Within SevenNet-0 (machine-learned potential), TiO2 (space group P3221) is found to have a volume of the unit cell of 181.2 Å³ and a number of formula units Z of 3.

PbGe4Si (space group P3m1) was studied in DFT (r2SCAN), where its volume of the unit cell (Z = 1) equals 150.5 Å³.

Within DFT-PBE, intermetallic Ta2CuAl (space group Pmmm) is found to have a cell volume V of 63.71 Å³ and a number of formula units Z of 1.

Within DFT-PBEsol, the chromium cobalt nickel boride CrCoNi2B4 (space group Pm) is found to have a cell volume (Z = 1) of 63.01 Å³ and a volume per atom of 7.877 Å³.